crystal  space group  method  ωp (E ∥ a) [eV]  c-axis plasma frequency [eV]
CuGeAsTe  R3m  DFT (r2SCAN)  2.7  2.3